Crystal & Space group & Case & Functional & Remark & Result \\
\hline
cubic HfAuIn & F-43m, No. 216 & - & DFT (PBEsol) & doubtful & static relative permittivity 24.3 \\
kesterite-type Cu$_{2}$ZnGeTe$_{4}$(001) covered by hexagonal VP(10-10) & - & - & r²SCAN+rVV10 & - & minimum distance across the interface d$_{min}$ 2.22 Å; interfacial dipole -0.30 eV \\
tetragonal Li$_{5}$PS & P4/mmm, No. 123 & - & DFT (PBEsol) & - & volume 13.9 A^3/atom \\
Y3MgGa & Cmcm & - & r2SCAN meta-GGA & - & formation energy from the elements -0.31 eV/atom \\
triclinic NiFe$_{3}$Cr$_{2}$(PO$_{4}$)$_{6}$ & P1, No. 1 & - & r²SCAN+U & - & effective mass of holes in a direction inclined at 4° to [01−1] 18 m_e; m* of holes at 17° from the a-axis 44 m_e \\
tetragonal Cu$_{3}$AsS$_{4}$ & I-42m, No. 121 & free holes & r²SCAN+SOC & The undoped crystal's own electrons and holes change the coefficient by 10 μV/K or more up to 10²⁰ per cm³ at 300 K, up to 10²⁰ at 600 K and up to 10²¹ at 900 K, and the second set's often at heavier doping and lower temperature too. Those values hang on the overlap, and on giving electrons and holes the same relaxation time. r2SCAN can close a real gap. HSE06 gives these bands a gap of 0.72 eV & Seebeck coefficient at 300 K and a carrier concentration of 1e+18 cm⁻³ 23 μV/K; Seebeck coefficient at 300 K and a carrier concentration of 1e+19 cm⁻³ 59 μV/K; Seebeck coefficient at 300 K and a carrier concentration of 1e+20 cm⁻³ 175 μV/K; Seebeck coefficient at 300 K and a carrier concentration of 1e+21 cm⁻³ 65 μV/K \\
Pb2ZrTiO6 & R3m & Ta on Pb's site, site 3a at 0 0 0 & r²SCAN with HSE06 band edges & further charges may be stable & (2+/3+) triple donor level above the valence band 3.18 eV; (2+/3+) triple donor level below the conduction band 0.70 eV; (1+/2+) double donor level above the valence band 3.30 eV; (1+/2+) double donor level below the conduction band 0.58 eV \\
monoclinic indium sesquioxide & C2/m, No. 12 & - & DFT (PBEsol) & doubtful & static relative permittivity 23.4 \\